Computed values

Zr3Si2B4 in Immm by DFT (PBE) -> bulk modulus B0 180 GPa